DFT results

[r2SCAN meta-GGA] orthorhombic K4O9Si3Sr (Ama2, No. 40): volumetric mass density = 3.01 g cm⁻³
[r2SCAN meta-GGA] a-Co55Fe25B10Ti10 (remark: a learned potential made the glass): specific mass = 7.79 g cm⁻³
[DFT (PBEsol)] rhombohedral F3In (R-3c, No. 167), +0.75% biaxial strain in the (0001) plane: volumetric mass density = 4.702 g cm⁻³, average distance from each atom to its closest neighbor = 2.084 Å, d_min(In–first shell) = 2.084 Å, distance from indium to the furthest atom in its first coordination sphere = 2.084 Å, out-of-plane strain ε_⊥ for the (0001) orientation = -0.479 % [measured: unstrained F3In (hexagonal, R-3c): density = 4.39 g/cm³ (298 K)]
[r2SCAN meta-GGA] melt-quenched amorphous Ni65P19N16 (remark: a learned potential made the glass): gravimetric density = 7.019 g cm⁻³, mean coordination number (MCN) = 9.57, mean bond length = 2.373 Å, per-atom formation energy = -0.130 eV per atom
[r²SCAN+U] orthorhombic FeLiO4P (Pnma, No. 62): volumetric mass density = 3.60 g cm⁻³, formation energy with respect to competing phases = -14 meV/atom [measured: density = 3.6 g/cm³ (olivine, theoretical (X-ray) density)]
[r2SCAN meta-GGA] cubic Fe64GeSi63 (Pm-3m, No. 221), no spin: volumetric mass density = 6.92 g cm⁻³, E_coh = 4.92 eV per atom, electronic DOS g(E_F) = 0.128 per eV per atom
[r2SCAN meta-GGA] tetragonal LaMnNP (P4/nmm, No. 129): volumetric mass density = 5.20 g cm⁻³, formation energy with respect to competing phases = 315 meV/atom, E_coh = 4.78 eV per atom, electronic DOS g(E_F) = 0.66 per eV per atom
[r2SCAN meta-GGA] orthorhombic AlHMn4Ti3 (Pmmm, No. 47): volumetric mass density = 5.39 g cm⁻³, E_coh = 3.88 eV per atom, electronic DOS g(E_F) = 0.73 per eV per atom
[r2SCAN meta-GGA] trigonal In3N2Y9 (P-3m1, No. 164): volumetric mass density = 5.71 g cm⁻³, formation energy with respect to competing phases = 41 meV/atom, E_coh = 4.75 eV per atom, electronic DOS g(E_F) = 0.63 per eV per atom
[r2SCAN meta-GGA] LiSrGe2 (Pnma): volumetric mass density = 4.32 g cm⁻³, formation energy with respect to competing phases = -47 meV/atom, E_coh = 3.39 eV per atom, electronic DOS g(E_F) = 0.25 per eV per atom
[r2SCAN meta-GGA] tetragonal Al3Pd4Zn (I4/mmm, No. 139): volumetric mass density = 8.40 g cm⁻³, formation energy with respect to competing phases = 22 meV/atom, E_coh = 4.40 eV per atom, electronic DOS g(E_F) = 0.32 per eV per atom
[r2SCAN meta-GGA] LiNbO3-type MgO3Si: volumetric mass density = 3.991 g cm⁻³, average distance from each atom to its closest neighbor = 1.804 Å, a-axis lattice constant = 4.825 Å, c-axis length = 12.43 Å, average of the 6 shortest interatomic distances from the Si site = 1.808 Å [measured: MgO3Si (orthoenstatite, Pbca): density = 3.209 g/cm³]